MgPdAu2 [I-4m2]
functional: r2SCAN
intensity reflection coefficient at 450 nm: 51 %
intensity reflection coefficient at 550 nm: 57 %
intensity reflection coefficient at 633 nm: 64 %
intensity reflection coefficient at 650 nm: 65 %

Rh5Zn2GeB2 [P4/mbm]
functional: r2SCAN
intensity reflection coefficient at 450 nm: 46 %
intensity reflection coefficient at 550 nm: 49 %
intensity reflection coefficient at 633 nm: 51 %
intensity reflection coefficient at 650 nm: 51 %

Rh2InGa2 [P4/mbm]
functional: r2SCAN
intensity reflection coefficient at 450 nm: 50 %
intensity reflection coefficient at 550 nm: 50 %
intensity reflection coefficient at 633 nm: 51 %
intensity reflection coefficient at 650 nm: 51 %

Ta5Ru6Ga [Immm]
functional: r2SCAN
intensity reflection coefficient at 450 nm: 53 %
intensity reflection coefficient at 550 nm: 54 %
intensity reflection coefficient at 633 nm: 54 %
intensity reflection coefficient at 650 nm: 54 %

PtCu5Zn6 [Immm]
functional: r2SCAN
intensity reflection coefficient at 450 nm: 44 %
intensity reflection coefficient at 550 nm: 76 %
intensity reflection coefficient at 633 nm: 90 %
intensity reflection coefficient at 650 nm: 90 %

Sc2Rh5B2P [P4/mbm]
functional: r2SCAN
intensity reflection coefficient at 450 nm: 48 %
intensity reflection coefficient at 550 nm: 49 %
intensity reflection coefficient at 633 nm: 48 %
intensity reflection coefficient at 650 nm: 48 %

Pd8Ga2Se [C2/m]
functional: r2SCAN
intensity reflection coefficient at 450 nm: 49 %
intensity reflection coefficient at 550 nm: 52 %
intensity reflection coefficient at 633 nm: 54 %
intensity reflection coefficient at 650 nm: 54 %

ErCo3Si2 [Imma]
functional: r2SCAN
intensity reflection coefficient at 450 nm: 42 %
intensity reflection coefficient at 550 nm: 47 %
intensity reflection coefficient at 633 nm: 53 %
intensity reflection coefficient at 650 nm: 53 %